Calculated properties

Crystal & Space group & Functional & Spin magnetization [T] \\
\hline
FeNiRh4In2 & P4/mmm & r2SCAN + spin-orbit coupling & 0.63 \\
Cr₄MnZnS₈ & F-43m & r2SCAN + spin-orbit coupling & 0.32 \\
RhPd14Pt & Amm2 & r2SCAN + spin-orbit coupling & 0.40 \\
PdMnSr₂O₆ & R-3 & r2SCAN + spin-orbit coupling & 0.30 \\
Rh₂NiMgB & P4/mmm & r2SCAN + spin-orbit coupling & 0.16 \\
CoMnScGe₂ & I-4m2 & r2SCAN + spin-orbit coupling & 0.60 \\
VPt9Ga2 & P4/mmm & r2SCAN + spin-orbit coupling & 0.06 \\
VTeI & P2₁/m & r2SCAN + spin-orbit coupling & 0.27 \\